Formula & Space group & Functional & Result \\
\hline
tetragonal tantalum nickel selenide Ta$_{4}$NiSe & P4/nmm & r2SCAN+rVV10 & conventional cell volume (Z = 2) 206.4 Å³ \\
Li2O8IBr & I-4m2 & r2SCAN meta-GGA & conventional cell volume 322.0 Å³; number of atoms in the cell 24 \\
tetragonal intermetallic TiNiCu & P4/nmm & r2SCAN meta-GGA & conventional cell volume (Z = 2) 75.96 Å³; volume per atom 12.66 Å³ \\
orthorhombic niobium vanadium oxide Nb$_{3}$VO$_{8}$ & Immm & r2SCAN meta-GGA & conventional cell volume (24 atoms) 276.2 Å³ \\
trigonal strontium potassium sulfide SrK$_{2}$S$_{2}$ & P$\bar{3}$m1 & DFT-LDA & conventional cell volume 139.3 Å³; number of atoms in the cell 5 \\
orthorhombic yttrium gallium telluride Y$_{2}$GaTe & Cmcm & r2SCAN+rVV10 & conventional cell volume 419.2 Å³; number of formula units Z 4 \\
hexagonal intermetallic ScNiGa & P$\bar{6}$2m & r2SCAN meta-GGA & conventional cell volume (Z = 3) 138.1 Å³ \\
CdCl2-type nickel chloride & - & DFT-LDA & conventional cell volume (hexagonal axes, Z = 3) 162.3 Å³ \\
trigonal ZnGeTe & P3m1 & WC & conventional cell volume 65.56 Å³; number of formula units Z 1; volume per atom 21.85 Å³ \\
rhombohedral Cs$_{2}$U$_{3}$Ge$_{2}$O$_{13}$ & R$\bar{3}$m & r2SCAN+U & conventional cell volume (hexagonal axes) 1085 Å³; number of formula units Z 3; volume per atom 18.08 Å³ \\
monoclinic zirconium nitride Zr$_{4}$N$_{3}$ & C2/m & r2SCAN meta-GGA & conventional cell volume (14 atoms) 194.0 Å³; volume per atom 13.86 Å³ \\
aluminum nitride (AlN) & - & DFT (PBEsol) & conventional cell volume (Z = 2) 42.14 Å³ \\
orthorhombic intermetallic Cu$_{2}$Au$_{3}$ & Immm & r2SCAN meta-GGA & conventional cell volume 151.8 Å³; number of formula units Z 2 \\
orthorhombic intermetallic Y$_{2}$Sn$_{5}$ & Pmmn & r2SCAN meta-GGA & conventional cell volume (14 atoms) 371.4 Å³; volume per atom 26.53 Å³ \\
tetragonal ordered Mg$_{0.75}$Cd$_{0.25}$O & P4/mmm & SevenNet-l3i5 (machine-learned potential) & conventional cell volume (8 atoms) 87.11 Å³ \\
tetragonal intermetallic Y$_{5}$PdCu$_{4}$ & P4/mmm & r2SCAN+D3(BJ) & conventional cell volume 204.7 Å³; number of formula units Z 1 \\